HSE06 predicts that RbK5P2 (space group P3m1) (remark: without LO-TO splitting) has a highest Γ-point phonon frequency of 173 1/cm.

r2SCAN predicts that Bi4S5Se (010) (space group C2/m, No. 12) (4.0 Å thick layer) has a VBM depth below vacuum of 5.7 eV.

r2SCAN gives Ir4ZnB3 (space group Pmmm, No. 47) a DOS at the Fermi level (SOC included) of 0.29 per eV per atom and a cohesion energy calculated with SO coupling of 5.98 eV per atom.

r2SCAN predicts that RbPbSbCl6 (space group P312, No. 149) (pressurized to 1.5 GPa) has a lowest zone-center optical phonon frequency (negative if imaginary) of -45.26 1/cm, a direction-averaged optical dielectric constant of 3.354, a directionally averaged long-wavelength refractive index of 1.831 and a birefringence (ne − no) of -0.151.

r2SCAN predicts that RuAl12 (space group Im-3, No. 204) has an absorption cross section per unit volume of a small sphere in water from 400 to 700 nm of 6.9 μm²/μm³ and an absorption cross section per unit volume of a small sphere in water from 700 to 1350 nm of 2.3 μm²/μm³.

PBEsol gives As substituting for S (AsS) in a sheet of TaS2 (4.17% As doping) (remark: doubtful: the cells may differ in a second way, such as a distortion that only some of them made, so their differences needn't come from the stated change) a work function Φ of 5.9 eV.

a learned potential gives glassy Al17.8Si14Y6.1O59.1N3.1 a mass density ρm of 3.076 g cm⁻³, a number density n of 77.218 atoms/nm³ and an average cation coordination of 4.547.

N12 predicts that TiNiGe (space group P-62m, No. 189) (pressurized to 20 GPa) has a theoretical VBM–CBM gap of 0.0 eV.